Computed values

DFT-r2SCAN predicts that the Mössbauer signal from 151Eu nuclei in barium europium palladium oxide Ba4EuPd3O12 in C2/m, #12 has an isomer shift against EuF3 (Eu) of 5.7 mm/s.